Computed values

Formula & Symmetry & Case & Theory & Result \\
\hline
3R-MoTe$_2$ & - & N$_\text{Te}$, Wyckoff position 3a at (0, 0, 0.25), chemical potentials most favourable to the defect & r2SCAN+rVV10 with HSE06 band edges & ΔH$_f$ (E$_F$ = E$_{VBM}$ + E$_g$/2) 1.36 eV \\
C15 ZrFe2 & Fd-3m & neutral Fe vacancy, Fe-rich & r²SCAN & unrelaxed E$_{form}$ 3.04 eV; net moment change -3.1 μB \\